SnPtS4 (space group C2/m) was studied in SCAN+rVV10, where its unit cell volume (Z = 2) equals 250.0 Å³.

Within r2SCANh, monoclinic La3AcN2Te3 (space group Cm) is found to have a unit cell volume (18 atoms) of 543.4 Å³ and a volume per atom of 30.19 Å³.

Within MACE-MPA-0 (machine-learned potential), rhombohedral K2H6GeO6 (space group R-3) is found to have a volume of the conventional unit cell (hexagonal axes, 45 atoms) of 472.3 Å³.

Within rev-vdW-DF2, orthorhombic RaAc2Te3S3 (space group Pmmn) is found to have a cell volume of 544.0 Å³, a number of atoms in the cell of 18 and a volume per atom of 30.22 Å³.

Within hybrid DFT (HSE06), CdZn4Se5 (space group I-4m2) is found to have a unit cell volume of 485.4 Å³ and a number of formula units Z of 2.

Within DFT (LDA), trigonal ScGaN2 (space group P3m1) is found to have a cell volume V of 50.03 Å³ and a number of formula units Z of 1.

Ba4Ge3S9Cl2 (space group P63) was studied in AM05, where its unit cell volume equals 1021 Å³ and its number of atoms in the cell equals 36.

orthorhombic Pb4SSe3 (space group Pmm2) was studied in r2SCAN+rVV10, where its volume of the unit cell equals 225.4 Å³ and its number of atoms in the cell equals 8.

orthorhombic Fe2Pt3Ni3 (space group Pmm2) was studied in DFT-PBE, where its unit cell volume equals 105.5 Å³ and its number of atoms in the cell equals 8.

tetragonal Fe13Ni3 (space group P4/mmm) was studied in DFT-PBEsol, where its unit-cell volume equals 176.6 Å³ and its number of formula units Z equals 1.

Ni (space group Fm-3m) was studied in DFT (LDA), where its volume of the unit cell (4 atoms) equals 40.13 Å³.

tetragonal CdY2Cu2 (space group P4/mbm) was studied in PET-OMat-S (machine-learned potential), where its unit cell volume (Z = 2) equals 211.9 Å³.